First-principles data

Q: What does WC give for indium nitride?
A: The volume of the conventional unit cell is 61.85 Å³ and the number of atoms in the cell is 4.

Q: What does r²SCAN give for monoclinic Co5PtNi2 (Cm)?
A: The unit cell volume (16 atoms) is 182.5 Å³.

Task: estimate the r²SCAN result for La2Ru7B8 (P42/m).
Answer: unit cell volume (34 atoms) 420.6 Å³ and volume per atom 12.37 Å³

Q: What does GGA-PBEsol give for rhombohedral InGa6N4As3 (R3m)?
A: The cell volume (hexagonal axes) is 690.1 Å³ and the number of atoms in the cell is 42.

Task: estimate the CHGNet 0.3.0 (machine-learned potential) result for orthorhombic SrCaZrMoO6 (Pmmm).
Answer: unit cell volume (10 atoms) 140.0 Å³

Q: What does r²SCAN+rVV10 give for monoclinic K2NdTmS4 (P2/m)?
A: The volume of the conventional unit cell is 208.4 Å³ and the number of atoms in the cell is 8.

Task: estimate the r²SCAN result for monoclinic TlY2BiO7 (C2).
Answer: cell volume (Z = 4) 622.2 Å³

Q: What does r²SCAN+U give for Y18MnMo5O36 (P1)?
A: The volume of the conventional unit cell (Z = 1) is 853.2 Å³ and the volume per atom is 14.22 Å³.